Simulation summary

Formula & Space group & System & Method & Near-Fermi-level density of states (DOS, window half-width ≈ 0.4 eV) [states/eV per atom] \\
\hline
Sr2Pd4ZnSi3 & P-4m2 & - & PBEsol & 0.506 \\
Ba4AgAu2Bi & R3m & R3m order with 25% unlike pairs & HSE06 & 0.519 \\
TiPtCu4 & F-43m & - & r²SCAN & 0.475 \\
AgCu2Al4 & I4mm & - & LDA & 0.347 \\